Calculated properties

Crystal  Space group  Functional  Result
ScNiSi2  #63  DFT (PBE)  magnetic moment 0.00 μB/formula unit
Zr2Se3  #12  DFT (r2SCAN)  total magnetic moment 0.00 μB per formula unit